First-principles data

Task: estimate the SCAN result for ZnSn2TeO8 (space group C2/m).
Answer: unit cell volume (Z = 2) 279.6 Å³